compound; symmetry; theory; result
GaAl₂As₃; No. 156; r²SCAN; "cell volume V (Z = 2) 274.0 Å³; volume per atom 22.84 Å³"
CuAl2-type dimanganese boride; -; r²SCAN; "cell volume 109.9 Å³; number of atoms in the cell 12; volume per atom 9.160 Å³"
In₅SbP₂S₃; No. 25; PBEsol; "cell volume V (Z = 1) 306.8 Å³; volume per atom 27.89 Å³"
InAlN₂; No. 156; PW91; "cell volume V 53.52 Å³; number of formula units Z 1"
HfTi₃Si₂Ge₂; No. 6; rev-vdW-DF2; conventional cell volume (8 atoms) 129.2 Å³
AuCuBi₂O₂Se₂; No. 115; r²SCAN; unit cell volume (8 atoms) 146.0 Å³
Na₂YS₂; No. 164; r²SCAN; "cell volume V 266.7 Å³; number of formula units Z 2"
Ta₅WMo₄; No. 123; r²SCAN; "unit cell volume 166.6 Å³; number of formula units Z 1"
PbB₂Se₄; No. 14; HSE06+D3; "cell volume V 579.6 Å³; number of atoms in the cell 28; volume per atom 20.70 Å³"
SrLaMg; No. 107; r²SCAN; "conventional cell volume 231.4 Å³; number of atoms in the cell 6"
Cu2NiSn; P4/mmm; PBEsol; unit cell volume (4 atoms) 53.06 Å³
Sn4STe3; R-3m; LDA; "unit cell volume (hexagonal axes) 682.7 Å³; number of formula units Z 3; volume per atom 28.45 Å³"